With r2SCAN+rVV10, we obtain for SbAsSe$_4$ [P$\bar{3}$m1] a ρ$_{calc}$ of 5.74 g/cm^3, an energy above the convex hull of competing phases of 100 meV/atom, a cohesion energy of 2.86 eV atom⁻¹ and a D(E$_F$) of 0.53 per eV per atom. With r²SCAN, we obtain for the 119Sn Mössbauer spectrum of SrPdCuSn2 [I-4m2] a Sn Mössbauer isomer shift with respect to CaSnO$_3$ or SnO$_2$ of 1.88 mm/s, a Sn quadrupole splitting of -0.94 mm/s, a zz component of the Sn electric-field-gradient tensor in its principal axis system of 11.3 ×10²¹ V/m² and an electric field gradient asymmetry η at the tin nucleus of 0.11. With r2SCAN+rVV10, we obtain for In$_2$Se [C2/m] an imaginary part of the interband dielectric function at 0.5 eV of 15, an imaginary part of the interband dielectric function at 0.75 eV of 20, an imaginary part of the interband dielectric function at 1 eV of 19, an imaginary part of the interband dielectric function at 1.25 eV of 20, an imaginary part of the interband dielectric function at 1.5 eV of 21 and an imaginary part of the interband dielectric function at 2 eV of 21. With MACE-MPA-0 (machine-learned potential), we obtain for MgYAuGa [F$\bar{4}$3m] a lowest optical-branch frequency at the BZ center (negative for an imaginary mode) of 78.51 1/cm. Calculations on wurtzite BeO with PET-MAD-S 1.6 (machine-learned potential) yield a total energy with respect to the P42/mnm structure of -9.08 meV/atom. Calculations on La$_3$Rh$_2$Ga$_3$ [P$\bar{6}$2m] with r²SCAN yield a mean atomic volume of 25 Å³ per atom. In the lab, MnP2O6 (amorphous) shows a refractive index of 1.577 (at 546.06 nm, melt-quenched glass). With r2SCAN+U shifted to the HSE06 gap, we obtain for MnP$_2$O$_6$ [C2/c] a static refractive index n(0) of 1.63, a high-frequency dielectric constant of 2.66, a refractive index at a wavelength of 589 nm of 1.64, a long-wavelength Δn of 0.045, an optical anisotropy Δn (589 nm) of 0.047 and an Abbe no. of 73. With Boltzmann equation in r2SCAN, we obtain for HgBeS$_2$ [I$\bar{4}$2d] a relative coherence contribution to the lattice thermal conductivity at 300 K (BTE, r2SCAN) of 9.54 %, a κ$_L$,max/κ$_L$,min at 300 K (r2SCAN, BTE) of 1.20, a lattice thermal conductivity along the least conductive direction at 300 K (BTE, r2SCAN) of 1.81 W/m-K, a r2SCAN Boltzmann-equation mean phonon linewidth relative to frequency at 300 K of 3.02 % and an isotropic average of the lattice thermal conductivity tensor at 300 K (Boltzmann transport, r2SCAN meta-GGA) of 2.04 W/m-K. Calculations on the (102) surface of AgAuGa$_2$Te$_4$ [I$\bar{4}$] with r2SCAN+rVV10 yield a specific surface energy of 0.4 J m-2. With r²SCAN, we obtain for V6GeSb [Pm-3] an orbital-resolved DOS at E$_F$ for V 3d (eV⁻¹ per V atom) of 1.22, an orbital-resolved DOS at E$_F$ for Ge 4s (eV⁻¹ per Ge atom) of 0.008, an orbital-resolved DOS at E$_F$ for Ge 4p (eV⁻¹ per Ge atom) of 0.083, an orbital-resolved DOS at E$_F$ for Sb 5s (eV⁻¹ per Sb atom) of 0.007 and an orbital-resolved DOS at E$_F$ for Sb 5p (eV⁻¹ per Sb atom) of 0.086. Calculations on HoIr$_3$B [Pm$\bar{3}$m] with r²SCAN yield an elastic shear modulus of 117.7 GPa. With HSE06, we obtain for hexagonal perovskite Ba$_3$MgSb$_2$O$_9$ a calculated smallest direct band-gap energy E$_g$,dir of 4.82 eV, a calculated fundamental gap including spin–orbit effects of 4.82 eV and a calculated direct gap E$_g$,dir with spin-orbit coupling included of 4.82 eV. With rSCAN, we obtain for Al2SeS [Cmmm] (1 + 1 superlattice) (remark: doubtful: it includes the strain energy of another functional's geometry) a heat of formation of -0.7 eV atom⁻¹. With PET-OMat-S+D3(BJ) (machine-learned potential), we obtain for Cd$_4$SSe$_3$ [Pmm2] a heat of formation of -0.6 eV atom⁻¹. With r2SCAN with HSE06 band edges, we obtain for interstitial S in SrB2S4 [P21/c] (in the growth that favours it most) (remark: further charges may be stable) a defect formation energy ΔH$_D$,q (q = +2, E$_F$ = E$_V$) of 0.67 eV, a defect formation energy ΔH$_D$,q (q = +1, E$_F$ = E$_V$) of 0.78 eV, a defect formation energy ΔH$_D$,q (q = 0, E$_F$ = E$_V$) of 0.78 eV, a defect formation energy ΔH$_D$,q (q = -1, E$_F$ = E$_V$) of 4.06 eV and a defect formation energy ΔH$_D$,q (q = -2, E$_F$ = E$_V$) of 6.76 eV. With GGA-PBEsol, we obtain for a neutral Co vacancy defect (site 4 of 4) in MnCo$_7$ [P4/mmm] (32-atom host supercell) an average nearest-neighbor outward relaxation at the defect site of -0.022 angstrom and a maximum change in position of a host atom of 0.035 angstrom. Calculations on Sb$_3$AsS$_6$ [P2$_1$/m] with r2SCAN+rVV10 yield an occupation n_3p per S atom of 4.5 and an occupied S 3p band center relative to the valence band maximum of -3.15 eV. Calculations on Cs$_2$CuPdO$_4$ [Amm2] with r2SCAN shifted to the HSE06 gap yield a static refractive index n(0) of 2.17, a high-frequency dielectric constant of 4.71, a long-wavelength Δn of 1.072, an optical anisotropy Δn (589 nm) of 2.163 and a direct-transition absorption onset at α = 1 × 10⁴ cm⁻¹ of 1.60 eV. Calculations on Li$_3$Se$_6$UY$_2$ [#12] with r²SCAN yield an E_above_hull of 14 meV/atom, a cohesion energy of 4.63 eV atom⁻¹, a ρ$_{calc}$ of 5.30 g/cm^3 and a formation enthalpy with spin-orbit coupling of -1.814 eV atom⁻¹. Calculations on Ce2PtIn8 [P4/mmm] with r²SCAN yield a heat of formation of -0.6 eV atom⁻¹. Calculations on hexagonal YGaO$_3$ [P6$_3$cm] with r²SCAN yield an electron eff. mass (ab plane) of 0.39 m_0 and an effective electron mass in the c direction of 0.46 m_0. Calculations on SnNbSe2 [P63/mmc] with r²SCAN yield a heat of formation of -0.8 eV atom⁻¹. With r²SCAN, we obtain for Sr$_2$MgAu$_3$Ge$_4$ [P$\bar{4}$m2] an unscreened free-electron (Drude) plasma energy of 4.25 eV, an unscreened plasma energy (minimum over polarisation directions) of 3.06 eV, a lowest-energy plasmon of 12.84 eV, a plasmonic quality factor −ε$_1$/ε$_2$ at 633 nm of 0.21, a percentage of solar radiation absorbed by an opaque slab of 42 % and a daylight transmission at 10 nm thickness of 40 %. Calculations on Sr$_x$Pb$_{1-x}$ZrO$_3$ (x = 0.5)/Ca$_{0.5}$Pb$_{0.5}$Zr$_{0.75}$Hf$_{0.25}$O$_3$, strained to Sr$_{0.5}$Pb$_{0.5}$ZrO$_3$ (001) with a dielectric-dependent hybrid with spin–orbit coupling (remark: this method failed a lab check: barrier for electrons) yield an E$_c$(second layer) - E$_c$(first layer) of 0.260 eV.